Computed values

Formula	Symmetry	Theory	Remark	Result
Si3P4	Fd-3m	HSE06 hybrid DFT	-	volume of the conventional unit cell 946.6 Å³; number of formula units Z 8
Cs3EuF6	No. 166	r2SCAN meta-GGA	-	volume of the conventional unit cell (hexagonal axes, Z = 3) 782.4 Å³
CdSnGeO5	No. 15	HSE06 hybrid DFT	-	volume of the conventional unit cell (32 atoms) 413.5 Å³; volume per atom 12.92 Å³
Ga3InAs4	No. 156	DFT-LDA	-	volume of the conventional unit cell 188.3 Å³; number of atoms in the cell 8
BaMgAs2	No. 187	vdW-DF3-opt1	-	volume of the conventional unit cell 110.8 Å³; number of atoms in the cell 4; volume per atom 27.71 Å³
Ba2TaTiO6	No. 123	MS-PBEl	-	volume of the conventional unit cell (Z = 1) 135.2 Å³
Ag3TeSe4	No. 65	PET-OMat-S (machine-learned potential)	doubtful: the cells may differ in a second way, such as a distortion that only some of them made, so their differences needn't come from the stated change	volume of the conventional unit cell 361.3 Å³; number of formula units Z 2; volume per atom 22.58 Å³
Nb2Ni3Co	No. 166	r2SCAN-L	-	volume of the conventional unit cell (hexagonal axes, 18 atoms) 230.2 Å³; volume per atom 12.79 Å³
Pb2AcAgS4	Cmcm	r2SCAN+rVV10	-	volume of the conventional unit cell (32 atoms) 818.6 Å³
HfRh2Cu	No. 225	SevenNet-l3i5 (machine-learned potential)	-	volume of the conventional unit cell (16 atoms) 241.7 Å³; volume per atom 15.10 Å³
Cs12GaGe4NbS18	No. 8	r2SCAN+rVV10	-	volume of the conventional unit cell 2429 Å³; number of atoms in the cell 72
orthorhombic perovskite strontium zirconate	No. 62	DFT-LDA	-	volume of the conventional unit cell (Z = 4) 268.1 Å³
MgNiSb	P4/nmm	DFT (PBEsol)	-	volume of the conventional unit cell 108.2 Å³; number of formula units Z 2
Ge3Si2C	Imm2	DFT-LDA	-	volume of the conventional unit cell 205.3 Å³; number of formula units Z 2
MgIn14TcO24	P-1	HSEsol	-	volume of the conventional unit cell (40 atoms) 499.6 Å³
YBiSe3	No. 160	r2SCAN+rVV10	-	volume of the conventional unit cell (hexagonal axes) 428.2 Å³; number of atoms in the cell 15; volume per atom 28.55 Å³
LaZrBiO6	No. 149	DFT (PBEsol)	-	volume of the conventional unit cell 135.6 Å³; number of atoms in the cell 9
double perovskite Ba2NiMoO6	Fm-3m	SevenNet-0 (machine-learned potential)	not the ground state	volume of the conventional unit cell (40 atoms) 546.4 Å³
AgCuHgGeTe4	No. 82	r2SCAN meta-GGA	-	volume of the conventional unit cell (Z = 2) 486.4 Å³; volume per atom 30.40 Å³
La3YBi2Sb2	Cmmm	DFT (PBEsol)	-	volume of the conventional unit cell 530.5 Å³; number of formula units Z 2
Hg2GeSe4	No. 5	r2SCAN meta-GGA	-	volume of the conventional unit cell 381.5 Å³; number of formula units Z 2; volume per atom 27.25 Å³
ErCu4Ge2	No. 136	r2SCAN meta-GGA	-	volume of the conventional unit cell 208.0 Å³; number of formula units Z 2
Ta2Nb2SiN2	No. 22	MACE-MPA-0 (machine-learned potential)	-	volume of the conventional unit cell (28 atoms) 388.9 Å³
Ta2Ti2WRu3	No. 99	DFT (PBEsol)	-	volume of the conventional unit cell (Z = 1) 121.3 Å³